Formula & Symmetry & Case & Method & Remark & Result \\
\hline
Pb2CdSnTe4 & P-1 & - & PET-OMat-S (machine-learned potential) & - & transverse acoustic velocity vT in polycrystalline form 1.538 km s⁻¹; θD from elastic constants 159.4 K \\
monoclinic GdNaP4O12 & No. 14 & - & r²SCAN & - & average partial charge on sodium by Bader partitioning 0.91 e; average partial charge on gadolinium by Bader partitioning 2.36 e; average partial charge on phosphorus by Bader partitioning 3.88 e; average partial charge on oxygen by Bader partitioning -1.57 e \\
Ir(111) on a zircon-type HfSiO4(100) substrate & - & - & r2SCAN+rVV10 with HSE06 band edges & - & Schottky barrier height for electrons 3.14 eV \\
SrZrIr2Al & I-4m2 & - & r²SCAN & - & spectral position of the reflectivity minimum 520 nm; dip reflectivity R_dip 44 % \\
tetragonal LuBa2S3Br & No. 129 & - & r2SCAN+rVV10 & - & Vzz at the Lu nucleus 17.9 ×10²¹ V/m²; EFG asymmetry parameter η at the Lu site 0.00; absolute value of eQV_zz/h at the lutetium nucleus 1511 MHz; highest ν_NQR(Lu) 324 MHz; Vzz at the Br nucleus 1.28 ×10²¹ V/m²; EFG asymmetry parameter η at the Br site 0.00 \\
hexagonal Cr3SiTe4 & No. 191 & spin polarization neglected & r²SCAN & - & density 5.41 g/cm^3; atomisation energy per atom 2.70 eV atom⁻¹; DOS at the Fermi level 1.40 per eV per atom \\
CoSi2(110) [Fm-3m] on BiVO4(010) [Pbcn] & - & - & r2SCAN+rVV10 with HSE06 band edges & this method failed a lab check: a barrier's change between two metals on one substrate & Schottky barrier height for holes 2.92 eV \\
tetragonal Nb2TiB2 & No. 127 & - & r²SCAN & - & EPC constant λ 0.41; Σλ_ν/λ for the three lowest phonon branches (ν = 1–3) 15 %; superconducting critical temperature Tc 0.69 K; anisotropic Tc 0.83 K; superconducting transition temperature from the McMillan formula 0.77 K; Allen–Dynes Tc 0.79 K \\
orthorhombic AgErBaSe3 & No. 63 & - & r2SCAN+rVV10 & - & occupied Se 4p band centre relative to the VBM -2.34 eV \\
CaAg2PdF6 & C2/m & - & r2SCAN + SOC & The undoped crystal's own electrons and holes change the coefficient by 10 μV/K or more up to 10¹⁸ per cm³ at 900 K, and the second set's often at heavier doping and lower temperature too. Those values hang on the gap, and on giving electrons and holes the same relaxation time. r2SCAN usually makes a gap too narrow. HSE06 gives these bands a gap of 3.35 eV; The holes are so heavy that they may hop rather than move in bands, which the calculation assumes & undoped thermopower at 900 K with ∇T along the direction of best electrical conduction 841 μV/K; intrinsic Seebeck coefficient along the second most conductive axis at 900 K -814 μV/K; Seebeck coefficient S of the undoped material at 900 K along the principal axis of lowest conductivity 677 μV/K \\
rhombohedral HfPu3Tl3S8 & No. 166 & - & r2SCAN+rVV10 & - & Vzz at the Tl nucleus -7.62 ×10²¹ V/m²; EFG asymmetry parameter η at the Tl site 0.19; Vzz at the Hf nucleus 1.60 ×10²¹ V/m²; EFG asymmetry parameter η at the Hf site 0.00; absolute value of eQV_zz/h at the hafnium nucleus 130 MHz; highest ν_NQR(Hf) 27.9 MHz \\
triclinic Ni5Na2Ge4O14 & No. 2 & - & PBE+U & - & net spin moment 0.08 μB/atom \\
monoclinic ZnCa5O6 & No. 12 & Ni replacing Zn (Ni_Zn) & HSE & - & charge-state transition level (2+/+) referenced to the VBM 0.59 eV; charge-state transition level (2+/+) under the CBM 4.55 eV; charge-state transition level (+/0) referenced to the VBM 0.75 eV; charge-state transition level (+/0) under the CBM 4.39 eV; charge-state transition level (0/−) referenced to the VBM 4.27 eV; charge-state transition level (0/−) under the CBM 0.88 eV \\
monoclinic Pb2SrBaI8 & No. 10 & - & r2SCAN+rVV10 & - & Vzz at the Ba nucleus -1.62 ×10²¹ V/m²; EFG asymmetry parameter η at the Ba site 1; absolute value of eQV_zz/h at the barium nucleus 9.27 MHz; highest ν_NQR(Ba) 5.35 MHz; Vzz at the Sr nucleus 1.55 ×10²¹ V/m²; EFG asymmetry parameter η at the Sr site 0.49 \\
orthorhombic ordered ScTe0.75Se0.25 & No. 65 & - & r²SCAN & - & stiffness coefficient c44 17.2 GPa; stiffness coefficient c55 68.8 GPa; stiffness coefficient c66 23.3 GPa \\
orthorhombic TaHfAlO6 & No. 60 & - & HSE & - & computed lowest direct bandgap 5.41 eV; computed band gap with SOC 5.28 eV \\
monoclinic CdZn3Mg4Se8 & No. 5 & +1.5% axial strain in the [001] direction & HSE & - & cell volume per atom 25.5 A^3/atom \\
tetragonal CoSc2 & No. 140 & - & r²SCAN & - & Vzz at the Sc nucleus -4.22 ×10²¹ V/m²; EFG asymmetry parameter η at the Sc site 0.86; absolute value of eQV_zz/h at the scandium nucleus 22.4 MHz; highest ν_NQR(Sc) 4.43 MHz; Vzz at the Co nucleus -5.40 ×10²¹ V/m²; EFG asymmetry parameter η at the Co site 0.00 \\
CaMgIn2 & Pnma & - & r²SCAN & - & average partial charge on calcium by Bader partitioning 1.34 e; average partial charge on magnesium by Bader partitioning 1.30 e; average partial charge on indium by Bader partitioning -1.32 e \\
orthorhombic FeMnTa & No. 74 & - & r²SCAN & - & ρλ along the worst axis 18.9 ×10⁻¹⁶ Ω m²; transport spin polarization Pt -15 % \\
CO2 & P42/mnm & (100) surface, ending in O over C, from the bulk band edges & r2SCAN+rVV10 & - & surface ionization potential (IP) 9.28 eV \\
monoclinic CdMg2Se3 & No. 9 & bands: hse06, direction: fastest, kelvin: 300, field: 100, length: 50, screening: 0.087 & ensemble Monte Carlo (on r2SCAN's valleys corrected by HSE06, with an input set by hand) & with an input chosen by hand & peak drift velocity vp of electrons 1.78 10⁷ cm/s; field E at which electron vd reaches 90% of v_max 61 kV/cm; electron peak-velocity field 78 kV/cm; (v_peak − vd(2E_peak))/v_peak for electrons 34 %; v_drift (electrons, F = 100 kV/cm) 1.63 10⁷ cm/s; average carrier energy for electrons under a 100 kV/cm applied field 0.702 eV \\
Mn2FeAl & Imm2 & - & r2SCAN+DMFT at 600 K with a fixed double counting & - & change in resistivity ρ on lowering the assumed scattering rate from Γ to Γ/10 2 %; thermoelectric power factor S²σ of the paramagnetic phase at 600 K from DMFT 0.0 μW/(cm K²); electronic thermal conductivity κe in the paramagnetic state at 600 K from DMFT 9.5 W/(m·K) \\
orthorhombic IrYSi(101) surface & No. 62 & - & DFT-LDA & - & surface energy γ 1.50 J m-2 \\
thiospinel magnesium thiochromite(310) surface & - & - & r2SCAN+rVV10 & - & surface energy γ 1.14 J m-2 \\
triclinic NbLi4O5 & No. 2 & start: HSE06 & spin-polarised G0W0@HSE06 & - & energy of the lowest unoccupied d state relative to the CBM (G0W0 on HSE06) 3.66 eV \\
hexagonal tungsten sulfide selenide & No. 187 & - & r2SCAN and r2SCAN+rVV10 & - & static dielectric constant κ 11.4 \\
R-3m MgB9N(0001) on F-43m CdTe(111)B & - & - & r2SCAN+rVV10 & - & ideal work of separation (W_sep) 1.02 J m-2; shortest nearest-neighbour distance across the interface 2.34 Å; interface dipole Δ -0.62 eV \\
trigonal AuNi8Zr3 & No. 156 & - & r²SCAN & - & bulk modulus under hydrostatic loading 187 GPa \\
monoclinic PbSnIn8 & No. 12 & - & HSE & - & electronic DOS in a window of about ±0.4 eV centered on the Fermi energy 0.419 states/eV per atom; energy of mixing ΔE_mix (reference states: In4Sn and In4Pb, both in space group C2/m) 0.831 meV per atom \\
KAm2Cl6 & P-31m & - & r2SCAN+rVV10 & - & net spin moment 1.44 μB/atom \\
MnAl(001) [P4/mmm] on Al2O3(100) [C2/m] & - & - & r2SCAN+rVV10 & - & shortest nearest-neighbour distance across the interface 2.16 Å; interface dipole Δ 1.04 eV \\